DFT results

Formula	Space group	Case	Functional	Remark	Result
RbRhS2	R-3m, rhombohedral	-	r²SCANh	-	theoretical E_gap 1.96 eV
AgTeO3	P21/c, monoclinic	-	r2SCAN	-	ΔE_hull 0.0 meV/atom; cohesive energy of the solid 3.53 eV per atom; theoretical density 6.85 g/cm3; ΔH_f (incl. SOC) -0.785 eV per atom
AgSn2Bi	R-3m	-	r²SCAN+rVV10	-	plasma frequency ω_p 9.21 eV; rms electron group velocity at E_F 13.7 ×10⁵ m/s; product of electrical resistivity ρ and carrier mean free path λ 8.23 ×10⁻¹⁶ Ω m²; minimum unscreened plasma frequency 8.26 eV; ω_p,max 9.64 eV; resistivity–mean free path product along the best axis 7.63 ×10⁻¹⁶ Ω m²
MoSeS	P-3m1, trigonal	P dopant on a S site (P_S)	r²SCAN+rVV10, against HSE06's band edges	-	trap depth of the deepest defect level, relative to the nearest band edge 0.16 eV; acceptor transition level relative to the valence band maximum 0.16 eV; defect capture barrier E_b (classical) 4.56 eV; acceptor-related photoluminescence band maximum ħω_max 1.08 eV
Ga3AsSe3	Cm	-	r2SCAN	signs depend on the cell's orientation	second-harmonic generation coefficient d32 -52.8 pm/V; second-harmonic generation coefficient d11 41.5 pm/V; second-harmonic generation coefficient d13 -35.2 pm/V; second-harmonic generation coefficient d31 17.5 pm/V; second-harmonic generation coefficient d12 -16.4 pm/V; second-harmonic generation coefficient d33 9.83 pm/V
BaY2In2	P4/mbm, tetragonal	-	r2SCAN	-	m(Y) 0.15 Bohr magnetons
TiCoPtGa	F-43m	-	r2SCAN	-	magnitude of the Co spin magnetic moment with spin-orbit coupling 1.71 Bohr magnetons; magnitude of the Pt spin magnetic moment with spin-orbit coupling 0.18 Bohr magnetons; total m_s (with SOC) 1.99 μB per formula unit
VZnAl2	P4/mmm	-	r2SCAN	-	shear modulus G 85.5 GPa; Young modulus 203 GPa; Poisson's ratio σ 0.19; theoretical density 4.90 g/cm3; hydrostatic bulk modulus 109 GPa; universal elastic anisotropy (A_U) 0.14